First-principles data

LaPtAu2 (No. 139) by DFT (r2SCAN) -> unit cell volume 166.1 Å³, number of atoms in the cell 8
LiLuRuH6 (No. 216) by r2SCAN+D3(BJ)-ATM -> cell volume V 300.2 Å³, number of formula units Z 4
Pd2GeSi (No. 26) by DFT (PBE) -> cell volume 126.6 Å³, number of formula units Z 2
θ-TaN (P-6m2) by SCAN -> cell volume 21.36 Å³, number of atoms in the cell 2